Formula, Symmetry, Theory, Result
tetragonal BaCu2Sb2, P4/nmm, DFT-r2SCAN, unscreened free-carrier plasma energy ħω_p 4.53 eV; lowest of the three principal unscreened plasma energies 2.37 eV; first (lowest) plasmon energy 12.37 eV; solar absorptance α_s (opaque) 50 %; T_vis of a 10 nm film 34 %; spectral extent of optical hyperbolicity 0.24 eV
rhombohedral BaNiRh2, R-3m, DFT-r2SCAN, unscreened free-carrier plasma energy ħω_p 2.84 eV; lowest of the three principal unscreened plasma energies 0.43 eV; first (lowest) plasmon energy 6.94 eV; plasmonic figure of merit −ε′/ε″ at 633 nm 0.50; solar absorptance α_s (opaque) 39 %
orthorhombic Ga2PdPt2ZnZr3, Amm2, DFT-r2SCAN, unscreened free-carrier plasma energy ħω_p 3.28 eV; lowest of the three principal unscreened plasma energies 1.07 eV; first (lowest) plasmon energy 15.14 eV; solar absorptance α_s (opaque) 45 %; T_vis of a 10 nm film 17 %; spectral extent of optical hyperbolicity 0.53 eV
RhPdB, Fdd2, DFT-r2SCAN, unscreened free-carrier plasma energy ħω_p 3.64 eV; lowest of the three principal unscreened plasma energies 3.16 eV; first (lowest) plasmon energy 22.77 eV; plasmonic figure of merit −ε′/ε″ at 633 nm 0.08; solar absorptance α_s (opaque) 41 %; T_vis of a 10 nm film 27 %
pentlandite-type Co8RhS8, -, DFT-r2SCAN, unscreened free-carrier plasma energy ħω_p 2.00 eV; first (lowest) plasmon energy 4.74 eV; width of the transparent region above the plasmon frequency 0.00 eV; solar absorptance α_s (opaque) 44 %; T_vis of a 10 nm film 17 %; average interband ε₂ between 800 and 2500 nm 33
monoclinic CuGaMg4, C2/c, DFT-r2SCAN, unscreened free-carrier plasma energy ħω_p 5.39 eV; lowest of the three principal unscreened plasma energies 5.01 eV; first (lowest) plasmon energy 11.86 eV; plasmonic figure of merit −ε′/ε″ at 633 nm 1.0; solar absorptance α_s (opaque) 21 %; T_vis of a 10 nm film 17 %
monoclinic As6Ca3Hf2Sc, C2/m, DFT-r2SCAN, unscreened free-carrier plasma energy ħω_p 2.73 eV; lowest of the three principal unscreened plasma energies 2.11 eV; first (lowest) plasmon energy 16.56 eV; solar absorptance α_s (opaque) 61 %; T_vis of a 10 nm film 36 %; spectral extent of optical hyperbolicity 0.00 eV
orthorhombic Au3InY2, Fmmm, DFT-r2SCAN, unscreened free-carrier plasma energy ħω_p 4.40 eV; lowest of the three principal unscreened plasma energies 3.99 eV; first (lowest) plasmon energy 11.93 eV; plasmonic figure of merit −ε′/ε″ at 633 nm 0.12; solar absorptance α_s (opaque) 40 %; T_vis of a 10 nm film 36 %
Hf3Zr2As2, C2/m, DFT-r2SCAN, unscreened free-carrier plasma energy ħω_p 2.86 eV; lowest of the three principal unscreened plasma energies 2.41 eV; first (lowest) plasmon energy 18.55 eV; solar absorptance α_s (opaque) 45 %; T_vis of a 10 nm film 24 %; spectral extent of optical hyperbolicity 0.00 eV
rhombohedral In2Mg2Ni3, R-3m, DFT-r2SCAN, unscreened free-carrier plasma energy ħω_p 4.84 eV; lowest of the three principal unscreened plasma energies 4.16 eV; first (lowest) plasmon energy 13.01 eV; plasmonic figure of merit −ε′/ε″ at 633 nm 0.61; solar absorptance α_s (opaque) 39 %; T_vis of a 10 nm film 41 %
La2PdAl4Ge2, I4/mmm, DFT-r2SCAN, unscreened free-carrier plasma energy ħω_p 3.67 eV; lowest of the three principal unscreened plasma energies 1.96 eV; first (lowest) plasmon energy 14.40 eV; solar absorptance α_s (opaque) 49 %; T_vis of a 10 nm film 28 %; spectral extent of optical hyperbolicity 0.12 eV
orthorhombic AlCaY2, Immm, DFT-r2SCAN, unscreened free-carrier plasma energy ħω_p 2.72 eV; lowest of the three principal unscreened plasma energies 1.84 eV; first (lowest) plasmon energy 11.92 eV; solar absorptance α_s (opaque) 44 %; T_vis of a 10 nm film 30 %; spectral extent of optical hyperbolicity 0.00 eV
BaHf2CuP4, Cmcm, DFT-r2SCAN, unscreened free-carrier plasma energy ħω_p 2.62 eV; lowest of the three principal unscreened plasma energies 1.78 eV; first (lowest) plasmon energy 14.81 eV; solar absorptance α_s (opaque) 57 %; T_vis of a 10 nm film 30 %; spectral extent of optical hyperbolicity 0.00 eV
rhombohedral Al3RhY2, R-3m, DFT-r2SCAN, unscreened free-carrier plasma energy ħω_p 3.91 eV; first (lowest) plasmon energy 14.75 eV; plasmonic figure of merit −ε′/ε″ at 633 nm 0.52; solar absorptance α_s (opaque) 39 %; T_vis of a 10 nm film 33 %; spectral extent of optical hyperbolicity 0.00 eV
tetragonal HfMn2Si2, I4/mmm, DFT-r2SCAN, unscreened free-carrier plasma energy ħω_p 4.30 eV; lowest of the three principal unscreened plasma energies 3.82 eV; first (lowest) plasmon energy 19.13 eV; solar absorptance α_s (opaque) 45 %; T_vis of a 10 nm film 26 %; spectral extent of optical hyperbolicity 0.00 eV
monoclinic Cu6NiSc2, C2/m, DFT-r2SCAN, unscreened free-carrier plasma energy ħω_p 4.23 eV; lowest of the three principal unscreened plasma energies 3.65 eV; first (lowest) plasmon energy 12.33 eV; plasmonic figure of merit −ε′/ε″ at 633 nm 0.13; solar absorptance α_s (opaque) 41 %; T_vis of a 10 nm film 25 %
tetragonal In2Pd3Zn, P4/mmm, DFT-r2SCAN, unscreened free-carrier plasma energy ħω_p 7.26 eV; lowest of the three principal unscreened plasma energies 6.73 eV; first (lowest) plasmon energy 11.95 eV; plasmonic figure of merit −ε′/ε″ at 633 nm 1.9; solar absorptance α_s (opaque) 27 %; T_vis of a 10 nm film 59 %
tetragonal Ga4Pd3PtY2, P-4m2, DFT-r2SCAN, unscreened free-carrier plasma energy ħω_p 4.67 eV; lowest of the three principal unscreened plasma energies 3.46 eV; first (lowest) plasmon energy 13.73 eV; plasmonic figure of merit −ε′/ε″ at 633 nm 0.80; solar absorptance α_s (opaque) 34 %; T_vis of a 10 nm film 39 %
monoclinic CoSiTa, P2_1/m, DFT-r2SCAN, unscreened free-carrier plasma energy ħω_p 1.64 eV; lowest of the three principal unscreened plasma energies 1.07 eV; first (lowest) plasmon energy 21.90 eV; solar absorptance α_s (opaque) 45 %; T_vis of a 10 nm film 18 %; spectral extent of optical hyperbolicity 0.00 eV
tetragonal AsBiCa2, P4/mmm, r2SCAN+rVV10, unscreened free-carrier plasma energy ħω_p 6.20 eV; lowest of the three principal unscreened plasma energies 2.22 eV; first (lowest) plasmon energy 14.19 eV; plasmonic figure of merit −ε′/ε″ at 633 nm 0.55; solar absorptance α_s (opaque) 37 %
Zr6NiAl2, P-62m, DFT-r2SCAN, unscreened free-carrier plasma energy ħω_p 3.84 eV; lowest of the three principal unscreened plasma energies 2.34 eV; first (lowest) plasmon energy 16.11 eV; plasmonic figure of merit −ε′/ε″ at 633 nm 0.01; solar absorptance α_s (opaque) 42 %; T_vis of a 10 nm film 22 %
tetragonal As2CaNiPd, I-4m2, DFT-r2SCAN, unscreened free-carrier plasma energy ħω_p 4.58 eV; lowest of the three principal unscreened plasma energies 4.16 eV; first (lowest) plasmon energy 14.51 eV; solar absorptance α_s (opaque) 48 %; T_vis of a 10 nm film 36 %; spectral extent of optical hyperbolicity 0.00 eV
rhombohedral PSU2, R-3m, DFT-r2SCAN, unscreened free-carrier plasma energy ħω_p 4.19 eV; lowest of the three principal unscreened plasma energies 4.03 eV; first (lowest) plasmon energy 13.17 eV; solar absorptance α_s (opaque) 53 %; T_vis of a 10 nm film 52 %; spectral extent of optical hyperbolicity 0.00 eV
tetragonal LaNi4P3, P4/mmm, DFT-r2SCAN, unscreened free-carrier plasma energy ħω_p 4.33 eV; lowest of the three principal unscreened plasma energies 3.36 eV; first (lowest) plasmon energy 16.64 eV; plasmonic figure of merit −ε′/ε″ at 633 nm 0.43; solar absorptance α_s (opaque) 39 %; T_vis of a 10 nm film 39 %